DFT results

## monoclinic KCuCo3O8 (C2/m)
r2SCAN+U results
formation energy: -1.03 eV/atom